Simulation summary

Task: estimate the DFT (r2SCAN) result for monoclinic Tl3BiSc2S6 (No. 12).
Answer: average electron effective mass 0.33 m_0

Q: What does DFT (r2SCAN) give for minrecordite CaZn(CO3)2?
A: The K/μ is 2.52, the speed of sound (longitudinal) is 6.79 km s⁻¹, the transverse wave speed cT is 3.46 km s⁻¹, the vm is 3.88 km s⁻¹, the θD is 524 K and the lower limit of lattice thermal conductivity is 1.6 W m⁻¹ K⁻¹.

Task: estimate the r2SCAN+rVV10 result for monoclinic C8H6AgN3O2 (No. 14).
Answer: effective mass of electrons along the crystallographic b axis 1.9 m_0, me* at 16° from a 5.1 m_0 and effective electron mass at 16° to the ab-plane normal 38 m_0

Q: What does DFT (r2SCAN) give for SrHfTeO6 (P-31c)?
A: The electron DOS mass mde is 0.73 m_0, the 300 K effective density of conduction-band states NC is 1.6e+19 cm^-3, the energy separation between the two lowest conduction bands is 0.09 eV, the valence-band hole effective mass is 4.5 m_0, the valence-band density-of-states effective mass is 7.2 m_0 and the effective density of states for holes at T = 300 K is 4.9e+20 cm^-3.

Q: What does DFT (r2SCAN) give for rhombohedral ScHf4Zr3N8 (No. 166)?
A: The Zr quadrupolar coupling constant CQ (absolute value) is 2.41 MHz and the frequency of the uppermost Zr NQR line is 0.643 MHz.

Task: estimate the hybrid DFT (HSE06) result for cubic MgLaCu2 (No. 225) (+2.4% biaxial strain parallel to (111)).
Answer: minimum optical phonon frequency ω_min at the Γ point (imaginary modes negative) 54.05 cm-1

Task: estimate the r2SCAN with HSE06 band edges result for Mg on Al's site in Ca3Al2P4 (C2/c) (in the growth that favours it most).
Answer: defect formation energy at the valence band maximum (q = +1) 1.66 eV, defect formation energy at the valence band maximum (q = 0) 1.17 eV and defect formation energy at the valence band maximum (q = -1) 1.19 eV

Task: estimate the hybrid DFT (HSE06) result for monoclinic Ru2SeS3 (No. 4).
Answer: electronic part of the relative permittivity (εel) 12.3, index of refraction (n) 3.50, optical birefringence 0.048, sub-gap reflectivity R 0.309 and electronic polarizability 17.7 Å³ per formula unit

Q: What does r2SCAN+rVV10 give for tetragonal ScSnTe (No. 129)?
A: The real relative permittivity (n² − k²) at 633 nm is 8.8 and the imaginary dielectric function ε2(633 nm) is 12.

Q: What does r2SCAN+rVV10 give for monoclinic Cs3TlCe2S6 (No. 12)?
A: The electron DOS mass mde is 32 m_0, the 300 K effective density of conduction-band states NC is 4.5e+21 cm^-3, the energy separation between the two lowest conduction bands is 0.00 eV, the valence-band hole effective mass is 1.7 m_0, the valence-band density-of-states effective mass is 1.9 m_0 and the effective density of states for holes at T = 300 K is 6.4e+19 cm^-3.

Q: What does DFT (r2SCAN) give for triclinic AgPd(BF4)F2 (No. 1)?
A: The mean net atomic charge of Ag from Bader analysis is 0.87 e, the mean net atomic charge of Pd from Bader analysis is 1.11 e, the mean net atomic charge of B from Bader analysis is 2.52 e and the mean net atomic charge of F from Bader analysis is -0.75 e.

Task: estimate the PBEsol+D3 result for trigonal RbLiTeBr6 (No. 149) (remark: doubtful: it relaxed to a cell whose proportions differ from the given one's by over 8%).
Answer: average electron effective mass 0.75 m_0